Calculated properties

[r2SCAN meta-GGA] In2Ag13 [P-1]: bulk resistivity times mean free path along the axis where the product is largest = 12.9 ×10⁻¹⁶ Ω m²
[r2SCAN meta-GGA] Cu9Sc2Ca [R-3m]: bulk resistivity times mean free path along the axis where the product is largest = 11.8 ×10⁻¹⁶ Ω m²
[r2SCAN meta-GGA] NiCo3P2 [Pmc2_1]: bulk resistivity times mean free path along the axis where the product is largest = 78.1 ×10⁻¹⁶ Ω m²
[r2SCAN meta-GGA] TiFeAs [P4/nmm]: bulk resistivity times mean free path along the axis where the product is largest = 87.9 ×10⁻¹⁶ Ω m²
[r2SCAN meta-GGA] Sn2Ti4C [I4/mmm]: bulk resistivity times mean free path along the axis where the product is largest = 60.9 ×10⁻¹⁶ Ω m²
[r2SCAN meta-GGA] TlCaH [P4/nmm]: bulk resistivity times mean free path along the axis where the product is largest = 37.0 ×10⁻¹⁶ Ω m²
[r2SCAN meta-GGA] schreibersite (NiFe2P): bulk resistivity times mean free path along the axis where the product is largest = 36.3 ×10⁻¹⁶ Ω m², spin polarization P of the electric current = 63 %
[r2SCAN meta-GGA] Zn5AgCu [P4/mmm]: bulk resistivity times mean free path along the axis where the product is largest = 9.17 ×10⁻¹⁶ Ω m²
[r2SCAN meta-GGA] SnRu2La5 [I4/mcm]: bulk resistivity times mean free path along the axis where the product is largest = 28.0 ×10⁻¹⁶ Ω m²
[r2SCAN meta-GGA] Cu5CaP2 [Immm]: bulk resistivity times mean free path along the axis where the product is largest = 15.9 ×10⁻¹⁶ Ω m²
[r2SCAN meta-GGA] AgZr4Hf [P4/mmm]: bulk resistivity times mean free path along the axis where the product is largest = 27.8 ×10⁻¹⁶ Ω m²
[r2SCAN meta-GGA] RhRuTiSb [I-4m2]: bulk resistivity times mean free path along the axis where the product is largest = 90.3 ×10⁻¹⁶ Ω m²
[r2SCAN meta-GGA] NbRh4In3 [I4/mmm]: bulk resistivity times mean free path along the axis where the product is largest = 43.7 ×10⁻¹⁶ Ω m²
[r2SCAN meta-GGA] NiPdSn [P21/m]: bulk resistivity times mean free path along the axis where the product is largest = 20.0 ×10⁻¹⁶ Ω m²
[r2SCAN meta-GGA] SrLa2Ru [P-3m1]: bulk resistivity times mean free path along the axis where the product is largest = 36.7 ×10⁻¹⁶ Ω m², spin polarization P of the electric current = 22 %
[r2SCAN meta-GGA] TiZr8 [I4/mmm]: bulk resistivity times mean free path along the axis where the product is largest = 8.69 ×10⁻¹⁶ Ω m²
[r2SCAN meta-GGA] Hf4As3P [P-3m1]: bulk resistivity times mean free path along the axis where the product is largest = 49.6 ×10⁻¹⁶ Ω m²
[r2SCAN meta-GGA] GaIn2Ba8 [C2/m]: bulk resistivity times mean free path along the axis where the product is largest = 90.4 ×10⁻¹⁶ Ω m², spin polarization P of the electric current = 84 %
[r2SCAN meta-GGA] Ru3CoMn4 [P4/mmm]: bulk resistivity times mean free path along the axis where the product is largest = 14.9 ×10⁻¹⁶ Ω m², spin polarization P of the electric current = 29 %
[r2SCAN meta-GGA] Fe3CeB2 [Cmmm]: bulk resistivity times mean free path along the axis where the product is largest = 18.7 ×10⁻¹⁶ Ω m², spin polarization P of the electric current = 3 %
[r2SCAN meta-GGA] Ga3Ag2Ba2 [C2/m]: bulk resistivity times mean free path along the axis where the product is largest = 25.0 ×10⁻¹⁶ Ω m²
[r2SCAN meta-GGA] Ga2In2PdMg5 [P4/mbm]: bulk resistivity times mean free path along the axis where the product is largest = 20.4 ×10⁻¹⁶ Ω m²
[r2SCAN meta-GGA] Nb3ZrC4 [Cmmm]: bulk resistivity times mean free path along the axis where the product is largest = 10.7 ×10⁻¹⁶ Ω m²
[r2SCAN meta-GGA] WFePd4 [P4/mmm]: bulk resistivity times mean free path along the axis where the product is largest = 53.4 ×10⁻¹⁶ Ω m²